First-principles data

Electrons in BiInTe (space group Pnma) was studied in HSE06+SOC, where its Seebeck coefficient S at T = 900 K and doping concentration 1e+18 cm⁻³ equals -148 μV K⁻¹, its Seebeck coefficient S at T = 900 K and doping concentration 1e+19 cm⁻³ equals -255 μV K⁻¹, its Seebeck coefficient S at T = 900 K and doping concentration 1e+20 cm⁻³ equals -200 μV K⁻¹ and its Seebeck coefficient S at T = 900 K and doping concentration 1e+21 cm⁻³ equals -76 μV K⁻¹. Within HSE06, on the structure from r2SCAN+U, of the electrons alone, at long wavelengths, Ba2CuGe2O7 (space group P-421m) is found to have a refr. index of 1.762 and a birefringence of 0.043. In6TeO12 (space group R-3) was studied in r²SCAN, where its calculated derivative of the smallest direct gap with respect to ln V equals -5.07 eV and its inverse volume compressibility equals 171 GPa. Within r2SCAN+rVV10, Ba2Sr2ZrW3O6N6 (space group C2) is found to have a ΔEf of -2.15 eV atom⁻¹. Within r2SCAN+rVV10, CoGeMoSe6 (space group P63mc) is found to have a ΔEf of -0.32 eV atom⁻¹. Gd2BiO2 (space group I4/mmm) was studied in PBEsol+SOC, where its DOS within ~0.4 eV of EF equals 0.227 states/eV per atom, its highest spin magnetic moment among all atomic sites equals 6.723 μ_B and its magnitude of the largest atomic orbital magnetic moment equals 0.042 μ_B. Measurements on MoO3 (orthorhombic, Pnma) find a density of 4.692 g/cm³ and a cohesive energy of 2136 kJ/mol (atomization energy at 0 K). Within r²SCAN, α-molybdenum trioxide (spin polarization neglected) is found to have a volumetric mass density of 4.60 g/cm3 and a crystal binding energy relative to isolated atoms of 5.58 eV atom⁻¹. Holes in RbAg3S2 (space group C2/m) was studied in r2SCAN+SOC (remark: The undoped crystal's own electrons and holes change the coefficient by 10 μV/K or more up to 10¹⁸ per cm³ at 600 K and up to 10¹⁹ at 900 K, and the second set's often at heavier doping and lower temperature too. Those values, of which some even have their sign reversed, hang on the gap, and on giving electrons and holes the same relaxation time. r2SCAN usually makes a gap too narrow. HSE06 gives these bands a gap of 1.15 eV), where its peak relaxation-time-normalized power factor at 300 K equals 12 ×10¹⁰ W/(m K² s) and its peak relaxation-time-normalized power factor at 600 K equals 24 ×10¹⁰ W/(m K² s). Within r2SCAN+rVV10, a NdSF(001)/ZnPdF6(11-20) junction is found to have a work of interfacial separation of 0.55 J m-2, a closest atomic contact across the interface of 2.20 angstrom and an interface dipole potential step ΔV of -1.46 eV. the AgTaF6(110)/K2PdCl6(110) interface was studied in r2SCAN+rVV10 with HSE06 band edges, where its valence-band offset (AgTaF6 minus K2PdCl6) equals 0.11 eV and its conduction-band offset (AgTaF6 minus K2PdCl6) equals 3.17 eV. Within r2SCAN+U+rVV10, NaCuMnCl5 (space group C2/c) is found to have a net spin moment of 0.00 μB per atom. Within r2SCAN+rVV10, Tl5CeSe4 (space group C2/m) is found to have a calculated band gap in the presence of spin-orbit coupling of 0.00 eV. Sr2PdGe (space group Amm2) was studied in PET-MAD-S 1.6 (machine-learned potential), where its bulk modulus equals 45 GPa. ZnS (zinc sulfide) (space group P3m1) was studied in r2SCAN shifted to the HSE06 gap, where its energy at which direct absorption first reaches 1 per micrometre equals 3.41 eV, its calculated onset–gap separation (E_onset − E_gap) equals 0.03 eV, its energy at which direct absorption first reaches 10 per micrometre equals 4.59 eV, its absorption coefficient at 589 nm from direct transitions equals 0.00 per μm and its ideal solar cell efficiency η (thickness L = 0.5 μm, direct absorption) equals 1.6 %. Within r2SCAN+rVV10, Sc3RhS6 (space group Fdd2) is found to have a ΔEf of -1.71 eV atom⁻¹. Within r²SCAN, RuZn13 (space group C2/m) is found to have an electric field gradient Vzz at Ru of -1.60 ×10²¹ V/m², a ηQ(Ru) of 0.69, a magnitude of e²qQ/h at the Ru site of 17.8 MHz and a highest pure quadrupole resonance frequency of ruthenium of 4.94 MHz.